{"compound": "hexagonal EuGe₃", "space_group": "#194", "method": "r2SCAN", "elastic constant C11 [GPa]": 94.1, "elastic constant C12 [GPa]": 32.4, "elastic constant C13 [GPa]": 23.1, "elastic constant C33 [GPa]": 102, "elastic constant C44 [GPa]": 15.4}
{"compound": "rhombohedral Ag₆F₁₂Pt", "space_group": "#148", "method": "r2SCAN", "elastic constant C11 [GPa]": 82.8, "elastic constant C12 [GPa]": 60.7, "elastic constant C13 [GPa]": 51.8, "elastic constant C33 [GPa]": 77.5, "elastic constant C44 [GPa]": 8.5, "elastic constant C14 [GPa]": 0.6}
{"compound": "HfTa2Te6", "space_group": "C2/m", "method": "r2SCAN+rVV10", "elastic constant C44 [GPa]": 27.1, "elastic constant C55 [GPa]": 16.7, "elastic constant C66 [GPa]": 23.0, "elastic constant C35 [GPa]": 13.9}
{"compound": "orthorhombic BiPt₃Sn₂", "space_group": "#63", "method": "r2SCAN", "elastic constant C44 [GPa]": 49.2, "elastic constant C55 [GPa]": 44.7, "elastic constant C66 [GPa]": 26.1}
{"compound": "triclinic I₃O₉Tl₂", "space_group": "#2", "method": "r2SCAN", "elastic constant C45 [GPa]": 4.6, "elastic constant C46 [GPa]": -0.7, "elastic constant C56 [GPa]": 0.3}
{"compound": "M′-samarium tantalate", "method": "r2SCAN", "elastic constant C44 [GPa]": 70.7, "elastic constant C55 [GPa]": 74.7, "elastic constant C66 [GPa]": 74.1, "elastic constant C15 [GPa]": 19.2, "elastic constant C25 [GPa]": -10.0, "elastic constant C35 [GPa]": 10.8}
{"compound": "ZnGe(PO4)2", "space_group": "C2/m", "method": "r2SCAN", "elastic constant C44 [GPa]": 56.3, "elastic constant C55 [GPa]": 77.9, "elastic constant C66 [GPa]": 77.4, "elastic constant C15 [GPa]": 46.8, "elastic constant C25 [GPa]": 23.8, "elastic constant C35 [GPa]": 50.4}
{"compound": "triclinic F₆PdY", "space_group": "#2", "method": "r2SCAN", "elastic constant C11 [GPa]": 23.2, "elastic constant C12 [GPa]": 4.8, "elastic constant C13 [GPa]": 17.5, "elastic constant C22 [GPa]": 35.2, "elastic constant C23 [GPa]": 26.5, "elastic constant C33 [GPa]": 63.0}
{"compound": "orthorhombic Mn₄P₄Ti₃", "space_group": "#71", "method": "r2SCAN", "elastic constant C44 [GPa]": 97.8, "elastic constant C55 [GPa]": 97.1, "elastic constant C66 [GPa]": 105}
{"compound": "perovskite SrHfS3", "space_group": "Pnma", "method": "r2SCAN", "elastic constant C44 [GPa]": 36.7, "elastic constant C55 [GPa]": 30.5, "elastic constant C66 [GPa]": 51.0}
{"compound": "tetragonal magnesium tetraphosphide", "space_group": "#92", "method": "r2SCAN", "elastic constant C11 [GPa]": 103, "elastic constant C12 [GPa]": 43.0, "elastic constant C13 [GPa]": 37.4, "elastic constant C33 [GPa]": 131, "elastic constant C44 [GPa]": 44.8, "elastic constant C66 [GPa]": 49.1}
{"compound": "monoclinic As₄Mg₃Ni₇", "space_group": "#12", "method": "r2SCAN", "elastic constant C44 [GPa]": 43.6, "elastic constant C55 [GPa]": 44.4, "elastic constant C66 [GPa]": 43.5, "elastic constant C15 [GPa]": -4.2, "elastic constant C25 [GPa]": -10.9, "elastic constant C35 [GPa]": 8.3}